crystal  space group  theory  result
Mg(ClO₄)₂·2H₂O  C2/m  r2SCAN+rVV10  unit cell volume (Z = 2) 362.8 Å³
Ga2AlB2N5  Cm  r²SCAN  conventional cell volume 176.5 Å³; number of atoms in the cell 20
Ba₇Mo₂Tc₄O₂₁  R3̄m  r2SCAN+U  conventional cell volume (hexagonal axes) 1380 Å³; number of formula units Z 3
aragonite-type europium(II) carbonate  -  r²SCAN  volume of the unit cell 255.8 Å³; number of atoms in the cell 20
Sc₄RhCu₂Ga  R3̄m  r2SCAN+D3(BJ)  unit cell volume (hexagonal axes, Z = 3) 407.1 Å³; volume per atom 16.96 Å³
Pb₃Ti₂O₇  I4/mmm  GGA-PBEsol  unit cell volume (24 atoms) 314.6 Å³
Ru₂PtCu₂Al₃  Cmm2  HSE  unit-cell volume 216.4 Å³; number of atoms in the cell 16
Li₅AuO₄  C2/m  r²SCAN  volume of the conventional unit cell (20 atoms) 203.2 Å³; volume per atom 10.16 Å³
Ni₃Sb  Pm3̄m  HISS  unit cell volume (4 atoms) 48.95 Å³
TiFe₆Ge₆  P6/mmm  GGA-PBE  cell volume 176.0 Å³; number of atoms in the cell 13
Fe₃Ga₂Si₄  Cmcm  r²SCAN  unit cell volume 441.4 Å³; number of atoms in the cell 36
Al₄N₃P  P4̄3m  r2SCAN+D3(BJ)  cell volume V 100.1 Å³; number of formula units Z 1; volume per atom 12.51 Å³